Calculated properties

Task: estimate the r²SCAN+U result for cobalt rhodium fluoride (CoRhF6) (space group P-1, #2).
Answer: elastic modulus c45 1.0 GPa, elastic modulus c46 2.2 GPa and elastic modulus c56 -22.5 GPa

Q: What does DFT-HSE06 give for sodium yttrium chloride (Na2YCl5) (space group Cmcm, #63)?
A: The calculated band gap Eg is 5.95 eV.

Task: estimate the DFT-r2SCAN result for a (010) slab of Ni5Pt intermetallic (space group C2/m, #12) (2 Ni termination above NiPt).
Answer: surface energy per unit area 2.31 J m⁻²

Task: estimate the DFT-PBEsol result for V2Sn (space group Cmcm) (remark: doubtful: the cells may differ in a second way, such as a distortion that only some of them made, so their differences needn't come from the stated change).
Answer: E_form -0.06 eV per atom

Q: What does DFT-PBEsol give for LaAg2ZnIn (space group Cmcm)?
A: The calculated band gap Eg is 0.00 eV.

Q: What does DFT-r2SCAN give for Ta6Mo5Fe intermetallic (space group Immm, #71)?
A: The rigidity modulus is 91.2 GPa, the Young's modulus is 241 GPa, the Poisson's coefficient ν is 0.32, the density ρ is 13.8 g/cm^3, the bulk modulus is 227 GPa and the universal anisotropy is 0.34.

Task: estimate the DFT-r2SCAN result for ScMoAl2 intermetallic (space group Immm, #71).
Answer: dip position in the reflection spectrum 470 nm and reflectivity at the dip 52 %

Task: estimate the DFT-r2SCAN result for Zn6PbS6Se (space group R3m).
Answer: E_form -0.87 eV per atom

Q: What does DFT-r2SCAN give for yttrium copper selenide (YCuSe2) (space group P21/c, #14)?
A: The calculated band gap Eg is 1.21 eV.

Q: What does DFT-PBEsol give for Zr_Nb in titanium niobium boride (Ti2NbB4) (space group Immm, #71) (1/5 substitution)?
A: The DOS within ~0.4 eV of EF is 0.331 states/eV per atom.

Task: estimate the DFT-HSE06 result for potassium lead iron iodide (KPbFe2I8) (space group P1, #1).
Answer: calculated minimum direct band gap 1.85 eV and calculated energy gap including spin-orbit interaction 1.66 eV

Task: estimate the DFT-r2SCAN result for SrZn3Ga2 (space group C2/m).
Answer: nearest-neighbour spacing d(Ga–Ga) 2.53 Å, Zn–Ga nearest-neighbor distance 2.53 Å and Sr–Ga nearest-neighbor distance 3.24 Å